r2SCAN+U gives trigonal indium neptunium vanadium chloride InNpVCl6 (P-31c, #163) a cell volume V (Z = 2) of 560.7 Å³. r²SCAN gives orthorhombic calcium titanium nitride Ca3TiN3 (Cmcm, #63) a cell volume V of 461.4 Å³ and a number of atoms in the cell of 28. PET-MAD-S 1.6+D3(BJ) (machine-learned potential) gives cubic francium scandium silver chloride Fr2ScAgCl6 (Fm-3m, #225) a cell volume V (Z = 4) of 1137 Å³. DFT-LDA gives rhombohedral Hg4SSe2Te (R3m, #160) a cell volume V (hexagonal axes) of 662.3 Å³ and a number of atoms in the cell of 24. SevenNet-l3i5 (machine-learned potential) gives orthorhombic Ru4Rh2CoIrAl8 (Cmmm, #65) a cell volume V (Z = 2) of 432.0 Å³. rVV10 predicts that triclinic C8H5ClN2O6 (P-1, #2) has a cell volume V (Z = 2) of 484.0 Å³. r²SCAN gives La4Tl2O (I4/mmm) a cell volume V of 421.4 Å³ and a number of atoms in the cell of 14. SCAN predicts that GaAl3N2As2 (P3m1) has a cell volume V of 129.4 Å³, a number of formula units Z of 1 and a volume per atom of 16.18 Å³. r²SCAN predicts that triclinic intermetallic Mg2In3Bi (P-1, #2) has a cell volume V of 313.1 Å³ and a number of atoms in the cell of 12. r²SCAN predicts that orthorhombic strontium iron aluminum oxide Sr3Fe2AlO8 (Pmmm, #47) has a cell volume V of 169.0 Å³ and a number of formula units Z of 1. GGA-PBEsol predicts that trigonal TiSi2C3 (P3m1, #156) has a cell volume V (6 atoms) of 67.01 Å³. r²SCAN gives tetragonal cobalt nickel boride CoNiB (P4/mbm, #127) a cell volume V of 102.8 Å³ and a number of formula units Z of 4. GGA-PBEsol gives trigonal potassium sodium gold telluride KNaAu2Te2 (P-3m1, #164) a cell volume V (6 atoms) of 169.1 Å³. WC gives rhombohedral CsLaSTe (R3m, #160) a cell volume V (hexagonal axes) of 435.6 Å³ and a number of formula units Z of 3. PET-OMat-S+D3(BJ) (machine-learned potential) predicts that trippkeite (CuAs2O4) has a cell volume V of 421.1 Å³, a number of formula units Z of 4 and a volume per atom of 15.04 Å³. PBEsol+D3(BJ) predicts that hexagonal AlBNP (P-6m2, #187) has a cell volume V of 57.30 Å³, a number of atoms in the cell of 4 and a volume per atom of 14.32 Å³. BLYP gives WAu3 (Pmmn) a cell volume V of 146.0 Å³ and a number of formula units Z of 2. GGA-PBEsol gives chalcopyrite AgAlSe2 (I-42d) a cell volume V (16 atoms) of 385.2 Å³. r²SCAN gives tetragonal magnesium lanthanum silver silicide MgLaAgSi2 (I-4m2, #119) a cell volume V of 203.7 Å³ and a number of atoms in the cell of 10. SevenNet-0 (machine-learned potential) predicts that trigonal strontium iron bismuth oxide Sr3FeBi2O9 (P-3m1, #164) has a cell volume V (Z = 1) of 222.1 Å³. r2SCAN+U+rVV10 predicts that KLiMnBr6 (P312) has a cell volume V (9 atoms) of 271.1 Å³. rigid-ion Morse (force field) predicts that rhombohedral barium aluminum zirconium oxide BaAl2ZrO6 (R32, #155) has a cell volume V (hexagonal axes, Z = 3) of 327.8 Å³. r2SCAN+rVV10 predicts that tetragonal barium copper zinc germanide BaCuZnGe2 (I-4m2, #119) has a cell volume V (10 atoms) of 203.8 Å³. r2SCAN+rVV10 gives orthorhombic S2Br2 (Aea2, #41) a cell volume V of 483.0 Å³ and a number of atoms in the cell of 16. HSE predicts that SrAg2TeS (Cmcm) has a cell volume V of 524.4 Å³ and a number of atoms in the cell of 20. r²SCAN gives orthorhombic Hg5S3Te2 (Imm2, #44) a cell volume V of 589.0 Å³ and a number of formula units Z of 2. GGA-PBEsol gives monoclinic InGa5N2As4 (Pm, #6) a cell volume V of 229.8 Å³, a number of formula units Z of 1 and a volume per atom of 19.15 Å³. r2SCAN+rVV10 predicts that Rb2CdOF2 (Immm) has a cell volume V of 234.6 Å³, a number of atoms in the cell of 12 and a volume per atom of 19.55 Å³. GGA-PBE gives rhombohedral lanthanum nickel boride La4Ni3B6 (R-3m, #166) a cell volume V (hexagonal axes) of 583.8 Å³ and a number of formula units Z of 3. GGA-PBEsol gives Y4CSeS (Imma) a cell volume V of 644.6 Å³ and a number of atoms in the cell of 28. r²SCAN gives orthorhombic cesium potassium sulfide CsK3S2 (Fmmm, #69) a cell volume V of 1774 Å³ and a number of formula units Z of 8. r²SCAN predicts that orthorhombic lithium calcium phosphide LiCaP (Pnma, #62) has a cell volume V (12 atoms) of 228.0 Å³ and a volume per atom of 19.00 Å³.